Computed values

C$_{5}$H$_{13}$Cl$_{3}$N$_{2}$Mn (P2$_{1}$, #4) by rVV10 → unit cell volume 524.0 Å³, number of formula units Z 2
cadmium polonide (F$\bar{4}$3m, #216) by r2SCAN → unit cell volume 307.8 Å³, number of atoms in the cell 8
LaYMg6 (P-6m2) by r2SCAN → unit cell volume 210.0 Å³, number of formula units Z 1, volume per atom 26.25 Å³
D022 zirconium trialuminide by PBE → unit cell volume (8 atoms) 141.4 Å³